CaLa<sub>2</sub>Zn [P4/mmm, No. 123] by r²SCAN → number of 5d electrons per lanthanum atom in filled states 2.6, occupied La 5d band center relative to the Fermi level -1.23 eV, number of 4f electrons per lanthanum atom in filled states 0.1, occupied La 4f band center relative to the Fermi level -0.85 eV, number of 3d electrons per zinc atom in filled states 9.9, occupied Zn 3d band center relative to the Fermi level -7.21 eV
Sr2ZrSnO6 [P21/c] by r²SCAN → number of 4d electrons per zirconium atom in filled states 1.8, zirconium 4d band centre (filled states only, valence band top at zero) -2.59 eV, number of 5s electrons per tin atom in filled states 0.6, tin 5s band centre (filled states only, valence band top at zero) -5.93 eV, number of 5p electrons per tin atom in filled states 0.9, tin 5p band centre (filled states only, valence band top at zero) -3.45 eV
Na<sub>2</sub>Cu<sub>2</sub>CrTe<sub>4</sub> [C2/m, No. 12] by r²SCAN → number of 5p electrons per tellurium atom in filled states 4.8, occupied Te 5p band center relative to the Fermi level -2.68 eV
C<sub>12</sub>H<sub>16</sub>N<sub>6</sub>NiO<sub>2</sub>S<sub>2</sub> [P-1, No. 2] by r²SCAN+rVV10 → number of 2p electrons per nitrogen atom in filled states 3.5, nitrogen 2p band centre (filled states only, valence band top at zero) -4.35 eV, number of 1s electrons per hydrogen atom in filled states 0.6, hydrogen 1s band centre (filled states only, valence band top at zero) -6.14 eV, number of 3p electrons per sulfur atom in filled states 4.3, sulfur 3p band centre (filled states only, valence band top at zero) -1.83 eV